DFT results

* WSi (P2_13): r2SCAN total spin moment per formula unit 0.00 μB
* FeAs2P2 (C2/c): PBE net moment per formula unit 0.00 μB
* RuCo2NiSi2 (P3m1): PBEsol (remark: another spin order may be lower) net magnetic moment 0.86 μB/formula unit
* W3C (R-3c): r2SCAN magnetic moment 0.00 μB/formula unit
* Zn11Ni9Al2O22(OH)2 (C2/m): r2SCAN+U magnetic moment 0.00 μB/formula unit
* NpB2Ge (R-3m): PBEsol (remark: another spin order may be lower) total spin moment 3.61 μB per formula unit
* AgPbF6 (P-1): r2SCAN net magnetic moment 0.00 μB per formula unit
* Sb2O3 (P2_1): r2SCAN+rVV10 total magnetic moment 0.00 μB/formula unit
* NaU2Se6 (Immm): r2SCAN+rVV10 net moment per formula unit 0.00 μB
* BiAlTeCl4 (I-4): r2SCAN+rVV10 net magnetic moment 0.00 μB per formula unit
* ScMnPt2 (Fm-3m): r2SCAN magnetic moment 4.71 μB per formula unit
* stannite Cu2ZnGeS4 (I-42m): HSE06 net magnetic moment 0.00 μB/formula unit
* Co2NiIn3 (P4/mmm): r2SCAN (remark: another spin order may be lower) magnetic moment 1.98 μB per formula unit
* Re3Co3Pt2 (P-6m2): PBEsol (remark: another spin order may be lower) magnetic moment 2.59 μB per formula unit
* SrFeNiAs2 (I-4m2): r2SCAN total spin moment 0.00 μB/formula unit
* MnFe5Co2 (Cmm2): HSE06 (remark: another spin order may be lower) magnetic moment 21.19 μB/formula unit